Simulation summary

1. AuV2S4 (space group #44): r²SCAN unit-cell volume 271.3 Å³, number of formula units Z 2
2. L12 Ti3Al (space group Pm-3m): HISS unit-cell volume (4 atoms) 65.62 Å³
3. CsHgBr3 (space group #221): PET-OMat-S (machine-learned potential) cell volume V 183.9 Å³, number of atoms in the cell 5, volume per atom 36.78 Å³
4. Zr5CSb3 (space group #193): r²SCAN conventional cell volume (Z = 2) 359.5 Å³, volume per atom 19.97 Å³
5. C9H9Cl3 (space group #2): r²SCAN+rVV10 cell volume 441.0 Å³, number of atoms in the cell 42
6. TaCr2S6 (space group #162): SCAN+rVV10 conventional cell volume 168.9 Å³, number of atoms in the cell 9
7. ScTi4S5 (space group P-6m2): r²SCAN cell volume V (10 atoms) 154.6 Å³
8. Ti3ZrC2As2 (space group #156): r²SCAN unit cell volume 112.7 Å³, number of formula units Z 1
9. MgBeZn4Se2Te4 (space group #8): r²SCAN unit cell volume 627.0 Å³, number of atoms in the cell 24, volume per atom 26.13 Å³
10. USn (space group #166): PBEsol unit cell volume (hexagonal axes, Z = 3) 136.0 Å³
11. Hf3MoCN3 (space group #221): MACE-MPA-0 (machine-learned potential) volume of the unit cell (Z = 1) 92.06 Å³, volume per atom 11.51 Å³
12. CdHgS2 (space group #5): HSE06+D3(BJ) cell volume V 514.8 Å³, number of formula units Z 6